{"formula": "Cs2Pr2PaS6", "sg": "No. 12", "xc": "r²SCAN+rVV10", "sizes of spin moments without 4f moments (with spin-orbit coupling, Pa) [μB]": 0.86, "net spin moment without 4f moments (with spin-orbit coupling) [μB per formula unit]": 0.95}